## Sc6MoAs2 (space group P-62m, #189)
r²SCAN results
absorption cross section per particle volume (C_abs/V) for a small sphere immersed in water, 400 to 700 nm: 16 μm²/μm³
absorption cross section per particle volume (C_abs/V) for a small sphere immersed in water, 700 to 1350 nm: 4.3 μm²/μm³